crystal, symmetry, method, result
BiAuBr₆, C2/c, r²SCAN+rVV10, ΔE vs. competing phases -11 meV per atom
W₂Te₃O₁₅, R3̄c, r²SCAN, ΔE vs. competing phases 16 meV per atom; cohesive energy E_c 4.74 eV/atom
ScHfTi₂N₅, Cm, r²SCAN, ΔE vs. competing phases 29 meV per atom
Ni₉O₈F₂, C2/m, r²SCAN+U, ΔE vs. competing phases 34 meV per atom
LiAl2B4, Immm, r²SCAN, ΔE vs. competing phases 4 meV per atom; DOS at E_F 0.12 per eV per atom
Cs₄ZnGe₃Cl₁₂, R3m, r²SCAN+rVV10, ΔE vs. competing phases 18 meV per atom
ZnBeSi₂O₆, C222, r²SCAN, ΔE vs. competing phases 31 meV per atom
Pb₂Bi₄Sb₂Te₁₁, R3̄m, r²SCAN, ΔE vs. competing phases 6 meV per atom
Tc₅ZnGa₃Si₆, P1̄, r²SCAN, ΔE vs. competing phases 1 meV per atom
Mn₂VO₄, P1̄, r²SCAN, ΔE vs. competing phases 1 meV per atom
Bi₂ThO₃Se₂, P4/nmm, r²SCAN, ΔE vs. competing phases 34 meV per atom
AgCuO2, C2/m, r²SCAN, ΔE vs. competing phases 28 meV per atom; DOS at E_F 0.15 per eV per atom
NdCrOS, P4/nmm, r²SCAN, ΔE vs. competing phases 100 meV per atom
In4GeSiS4, P21/m, HSE06, ΔE vs. competing phases 19 meV per atom
TiCo₂Ni, P4/mmm, r²SCAN, ΔE vs. competing phases 20 meV per atom; DOS at E_F 0.53 per eV per atom
Co₂O(PO₄), C2/c, r²SCAN+rVV10, ΔE vs. competing phases 14 meV per atom
Co₂BiTe, P6̄m2, r²SCAN, ΔE vs. competing phases 215 meV per atom; DOS at E_F 0.50 per eV per atom
MnFe₂TcO₆, R3, r²SCAN+U, ΔE vs. competing phases 21 meV per atom
Li₄Ti₁₁B₆O₁₂, P321, r²SCAN, ΔE vs. competing phases 4 meV per atom; DOS at E_F 0.16 per eV per atom
CaTh₂Co₂, R3̄m, r²SCAN, ΔE vs. competing phases 124 meV per atom
Sr₂NiZrO₆, R3̄, r²SCAN, ΔE vs. competing phases 53 meV per atom
La₂Hf₄O₁₁, Cm, r²SCAN, ΔE vs. competing phases 30 meV per atom
TiTaRu₂, R3̄m, r²SCAN, ΔE vs. competing phases 38 meV per atom; DOS at E_F 0.83 per eV per atom
InSiHSe₄, P2, r²SCAN+rVV10, ΔE vs. competing phases 107 meV per atom
PaO₂Cl, P6₃/mmc, r²SCAN+rVV10, ΔE vs. competing phases 49 meV per atom